Computed values

formula & space group & functional & per-atom electron population of the occupied Ba(5p) states & occupied Ba 5p band center relative to the Fermi level [eV] & per-atom electron population of the occupied P(3p) states & occupied P 3p band center relative to the Fermi level [eV] & per-atom electron population of the occupied S(3p) states & occupied S 3p band center relative to the Fermi level [eV] \\
\hline
Ba6P3S & P21/c, #14 & r2SCAN+rVV10 & 6.0 & -14.22 & 4.9 & -1.92 & 5.5 & -3.78 \\